{"formula": "Ag(001) on SnO2(101) (rutile structure)", "xc": "r2SCAN+rVV10", "remark": "this method failed a lab check: a work of adhesion's change between two substrates", "work of separation (WoS) [J m⁻²]": 1.37, "work of adhesion (lesser of the work of separation and twice the metal surface energy) [J m⁻²]": 1.37, "equilibrium wetting angle θ_eq [deg]": 87}
{"formula": "I-43m Pd16S7(110) on P63/mmc Cr2AlC(0001)", "xc": "r2SCAN+rVV10", "work of interfacial separation [J m⁻²]": 3.97, "shortest film–substrate distance [Å]": 2.23, "contact potential difference Φ(Pd₁₆S₇) − Φ(Cr₂AlC) [eV]": 0.72}
{"formula": "Tl(0001)/Ta-ended tungsten carbide-structured TaN(101̄1) interface", "xc": "r2SCAN+rVV10", "work of separation (WoS) [J m⁻²]": 2.17, "work of adhesion (lesser of the work of separation and twice the metal surface energy) [J m⁻²]": 0.94, "equilibrium wetting angle θ_eq [deg]": 0, "film–substrate separation [Å]": 2.58}
{"formula": "R-3m RbHoS2(10-14) on C2/c Lu2SiO5(11-1)", "xc": "r2SCAN+rVV10", "work of interfacial separation [J m⁻²]": 1.26, "shortest film–substrate distance [Å]": 2.24, "potential step due to the interface dipole [eV]": 0.12}
{"formula": "CuAu(101)/baddeleyite-structured HfO₂(001) interface", "xc": "r2SCAN+rVV10", "remark": "this method failed a lab check: a work of adhesion's change between two substrates", "work of separation (WoS) [J m⁻²]": 1.05, "work of adhesion (lesser of the work of separation and twice the metal surface energy) [J m⁻²]": 1.05, "equilibrium wetting angle θ_eq [deg]": 105}
{"formula": "hexagonal Zn(0001) on tetragonal FePt(001), fit 3", "xc": "r2SCAN+rVV10", "work of interfacial separation [J m⁻²]": 3.08, "shortest film–substrate distance [Å]": 2.48, "contact potential difference Φ(Zn) − Φ(FePt) [eV]": -0.859}
{"formula": "W(110)/Si-ended CoSi(111) interface", "xc": "r2SCAN+rVV10", "work of separation (WoS) [J m⁻²]": 4.73, "work of adhesion (lesser of the work of separation and twice the metal surface energy) [J m⁻²]": 4.73, "equilibrium wetting angle θ_eq [deg]": 78, "film–substrate separation [Å]": 1.68}
{"formula": "hexagonal PtSb(101̄0) on antifluorite Li₂O(111)", "xc": "r2SCAN+rVV10", "remark": "this method failed a lab check: work of separation", "work of interfacial separation [J m⁻²]": 0.42}
{"formula": "Ba(110)/Al-ended Ti₃AlC₂(0001) interface", "xc": "r2SCAN+rVV10", "work of separation (WoS) [J m⁻²]": 1.47, "equilibrium wetting angle θ_eq [deg]": 0, "film–substrate separation [Å]": 2.77}
{"formula": "Cmcm TaB(010) on P42/mnm MnO2(100), fit 2", "xc": "r2SCAN+rVV10", "remark": "this method failed a lab check: work of separation", "work of interfacial separation [J m⁻²]": 4.62}
{"formula": "cubic ZnSe₂(110) on orthorhombic LaYO₃(001)", "xc": "r2SCAN+rVV10", "work of interfacial separation [J m⁻²]": 1.34, "shortest film–substrate distance [Å]": 1.92}
{"formula": "bcc W(110) on orthorhombic YF₃(010)", "xc": "r2SCAN+rVV10", "remark": "this method failed a lab check: work of separation", "work of interfacial separation [J m⁻²]": 0.83}